When a Ge3SeS2(001) slab (P21/m) (terminated by S over Ge, from the bulk band edges) is calculated with hybrid DFT (HSE06), the surface electron affinity is 4.27 eV.
When PdTl2Se2 (Pbam) is calculated with DFT (r2SCAN), the net moment is 0.00 μB per atom.